Simulation summary

According to r2SCAN meta-GGA, Mn5Pd6Ag [Immm] has a nearest-neighbour Mn–Pd distance of 2.66 Å and a nearest-neighbour Pd–Ag distance of 2.78 Å. At the r2SCAN meta-GGA level, Rh8Pt3 [C2/m] shows an avg. Bader charge (Rh) of 0.11 e and an avg. Bader charge (Pt) of -0.29 e. According to r2SCAN meta-GGA, LaPd2Al2 [P4/nmm] has an unscreened plasma frequency of 4.31 eV, an rms electron group velocity at EF of 4.39 ×10⁵ m/s, a bulk resistivity × electron mean free path of 12.8 ×10⁻¹⁶ Ω m², a minimum plasma energy ħω_p of 2.71 eV, a ħω_p (max) of 4.91 eV and a product of resistivity and electron mean free path along the most favourable axis of 9.74 ×10⁻¹⁶ Ω m². At the r2SCAN meta-GGA level, ZrNb3O6 [R-3] shows a F_vib including zero-point energy at 50 K of 67 meV/atom, a F_vib including zero-point energy at 100 K of 66 meV/atom, a F_vib including zero-point energy at 200 K of 59 meV/atom, a F_vib including zero-point energy at 298 K of 44 meV/atom, a F_vib including zero-point energy at 600 K of -36 meV/atom and a F_vib including zero-point energy at 1000 K of -199 meV/atom.